Computed values

- monoclinic Cs1 I8 Rb2 Th1 (P2/m, no. 10): r2SCAN+rVV10 Cs-site V$_{zz}$ -1.30 ×10²¹ V/m², asymmetry parameter η of the Cs EFG tensor 0.21, unsigned quadrupole coupling constant (QCC) of Cs 0.108 MHz, highest Cs NQR frequency 0.023 MHz, Rb-site V$_{zz}$ -2.59 ×10²¹ V/m², asymmetry parameter η of the Rb EFG tensor 0.54
- rhombohedral Cu1 Mn2 Ni1 Sb2 (R3m, no. 160): r2SCAN Ni-site V$_{zz}$ 0.27 ×10²¹ V/m², asymmetry parameter η of the Ni EFG tensor 0.00, unsigned quadrupole coupling constant (QCC) of Ni 1.07 MHz, highest Ni NQR frequency 0.537 MHz, Cu-site V$_{zz}$ -0.04 ×10²¹ V/m², asymmetry parameter η of the Cu EFG tensor 0.00